Calculated properties

[r2SCAN+U+rVV10] Mn(HF₂)F₃ in C2/c, No. 15: hole effective mass at 10° from the a* axis = 4.2 m0, b-axis hole effective mass = 7.1 m0, hole effective mass m_h* at 10° from [001] = 24 m0
[r2SCAN+rVV10] C₁₀H₈FNO₄ in P1̄, No. 2: hole effective mass m_h* at 8° to the [011̄] axis = 2.8 m0, hole effective mass m_h* at 5° to the [11̄1̄] axis = 5.7 m0, effective hole mass along a direction 15° from the a axis = 19 m0
[r2SCAN+rVV10] Rb₃Pb₂SnCl₉ in P3̄m1, No. 164: hole effective mass in the ab plane = 0.18 m0, c-axis hole mass m_h,c = 0.20 m0
[r2SCAN+rVV10] K₂LaAcTe₄ in P2/m, No. 10: hole mass along the a-axis = 0.69 m0, b-axis hole effective mass = 0.69 m0, out-of-plane hole effective mass (⊥ ab) = 2.2 m0
[r²SCAN] lutetium pyrosilicate in P4₃2₁2, No. 96: hole effective mass in the ab plane = 4.9 m0, c-axis hole mass m_h,c = 32 m0
[r2SCAN+rVV10] C₆H₈N₂O₆ in C2/c, No. 15: hole effective mass m_h* at 7° to the [101̄] axis = 7.1 m0, b-axis hole effective mass = 29 m0
[r2SCAN+rVV10] C12H12AgN3O5 in P-1: effective hole mass along a direction 7 degrees from the crystallographic b axis = 39 m0
[r2SCAN+rVV10] Cs₂Li₂ZrTe₄ in C222, No. 21: b-axis hole effective mass = 0.63 m0, c-axis hole mass m_h,c = 0.80 m0, hole mass along the a-axis = 1.0 m0
[r2SCAN+rVV10] BaCa₃Se₄ in P6₃/mmc, No. 194: hole effective mass in the ab plane = 1.1 m0, c-axis hole mass m_h,c = 0.27 m0
[r²SCAN] BaCu₂Se₂ in P3̄m1, No. 164: hole effective mass in the ab plane = 0.49 m0, c-axis hole mass m_h,c = 1.2 m0
[r²SCAN] KLiTiS₃ in C2/c, No. 15: effective hole mass along a direction tilted 8° from the normal to the a–b plane = 0.44 m0, effective hole mass along a direction 8° from the a axis = 0.64 m0, b-axis hole effective mass = 1.9 m0
[r²SCAN] LiTlPbF₆ in P312, No. 149: hole effective mass in the ab plane = 1.6 m0, c-axis hole mass m_h,c = 1.1 m0
[r2SCAN+U] Tl₃Ni₂CoF₉ in P3̄m1, No. 164: hole effective mass in the ab plane = 4.1 m0, c-axis hole mass m_h,c = 16 m0
[r2SCAN+rVV10] C6H5N3O in P21/c: hole mass along the a-axis = 1.8 m0, out-of-plane hole effective mass (⊥ ab) = 2.0 m0
[r2SCAN+rVV10] Bi₄VTe₇ in P3̄m1, No. 164: hole effective mass in the ab plane = 1.2 m0, c-axis hole mass m_h,c = 42 m0
[r2SCAN+rVV10] C₇H₇IO₂ in P2₁, No. 4: b-axis hole effective mass = 2.0 m0, hole effective mass at 6° from the a* axis = 4.5 m0, hole effective mass m_h* at 6° from [001] = 16 m0